Computed values

Ba2GaPt4Sn3 (P-4m2, tetragonal) | r2SCAN | DOS at E_F with SOC: 0.62 per eV per atom
AlIr2Mg2 (Immm, orthorhombic) | r2SCAN | DOS at E_F with SOC: 0.40 per eV per atom | binding energy per atom relative to free atoms (SOC included): 4.50 eV/atom
AuSi2Y (Cmcm, orthorhombic) | r2SCAN | DOS at E_F with SOC: 0.25 per eV per atom
AuIn2LaPd (P4/nmm, tetragonal) | r2SCAN | DOS at E_F with SOC: 0.59 per eV per atom
AgNa2Se4U (P2/m, monoclinic) | r2SCAN+rVV10 | DOS at E_F with SOC: 0.42 per eV per atom
Al15Cu2La5Pt3 (I4mm, tetragonal) | r2SCAN | DOS at E_F with SOC: 0.42 per eV per atom | binding energy per atom relative to free atoms (SOC included): 4.61 eV/atom
PaSb2 (P4/nmm) | r2SCAN+rVV10 | DOS at E_F with SOC: 1.02 per eV per atom
MnSnTi (P63/mmc, hexagonal) | r2SCAN | DOS at E_F with SOC: 0.57 per eV per atom
Al7Au12La2 (P-6, hexagonal) | r2SCAN | DOS at E_F with SOC: 0.38 per eV per atom
AuGe (Fddd, orthorhombic) | r2SCAN | DOS at E_F with SOC: 0.43 per eV per atom
Bi2NiO8Sb (Cmmm, orthorhombic) | r2SCAN+U | DOS at E_F with SOC: 0.13 per eV per atom
InPtZr2 (P4/mmm, tetragonal) | r2SCAN | DOS at E_F with SOC: 0.70 per eV per atom
Bi2Ir3S2 (C2/m, monoclinic) | r2SCAN | DOS at E_F with SOC: 0.34 per eV per atom
Pr2Zn5Sn (Cmcm) | r2SCAN | DOS at E_F with SOC: 0.41 per eV per atom
YbRuB4 (Pbam) | r2SCAN | DOS at E_F with SOC: 0.66 per eV per atom
Al3Hf3NiRh2 (P-62m, hexagonal) | r2SCAN | DOS at E_F with SOC: 0.53 per eV per atom | binding energy per atom relative to free atoms (SOC included): 5.72 eV/atom